First-principles data

* TiNb14V intermetallic (#123): r2SCAN elastic constant C11 243 GPa, elastic constant C12 130 GPa, elastic constant C13 125 GPa, elastic constant C33 245 GPa, elastic constant C44 21.9 GPa, elastic constant C66 27.6 GPa
* nickel gold fluoride (NiAu2F8) (#5): r2SCAN+U+rVV10 elastic constant C46 -6.8 GPa
* CrNb3Se6 (P1): r2SCAN elastic constant C44 53.2 GPa, elastic constant C55 41.6 GPa, elastic constant C66 48.5 GPa, elastic constant C14 -2.3 GPa, elastic constant C15 3.7 GPa, elastic constant C16 -1.8 GPa
* K3Nd(PO4)2 (P21/m): r2SCAN elastic constant C46 -1.6 GPa
* Ir2AuSn4 intermetallic (#166): r2SCAN elastic constant C11 168 GPa, elastic constant C12 106 GPa, elastic constant C13 79.8 GPa, elastic constant C33 229 GPa, elastic constant C44 37.1 GPa, elastic constant C14 -3.1 GPa
* low carnegieite (NaAlSiO4): r2SCAN elastic constant C44 52.6 GPa, elastic constant C55 49.4 GPa, elastic constant C66 29.8 GPa
* C28H16Cd2N4O8 (#2): r2SCAN+rVV10 elastic constant C45 -3.9 GPa, elastic constant C46 9.3 GPa, elastic constant C56 -10.1 GPa
* yttrium magnesium telluride (Y2MgTe4) (#12): r2SCAN+rVV10 elastic constant C11 67.7 GPa, elastic constant C12 18.0 GPa, elastic constant C13 29.6 GPa, elastic constant C22 75.6 GPa, elastic constant C23 27.4 GPa, elastic constant C33 65.0 GPa
* Ta4InC2As (#187): r2SCAN elastic constant C11 314 GPa, elastic constant C12 85.3 GPa, elastic constant C13 174 GPa, elastic constant C33 313 GPa, elastic constant C44 143 GPa
* Ni2ScSbO6 (#146): PBEsol+U elastic constant C15 -3.6 GPa
* magnesium zinc tin selenide (MgZnSnSe4) (#82): r2SCAN+rVV10 and r2SCAN elastic constant C11 50.9 GPa, elastic constant C12 29.8 GPa, elastic constant C13 29.9 GPa, elastic constant C33 53.6 GPa, elastic constant C44 28.0 GPa, elastic constant C66 29.3 GPa
* tantalum niobium carbide (Ta2Nb2C3) (#12): r2SCAN elastic constant C11 428 GPa, elastic constant C12 186 GPa, elastic constant C13 185 GPa, elastic constant C22 459 GPa, elastic constant C23 129 GPa, elastic constant C33 507 GPa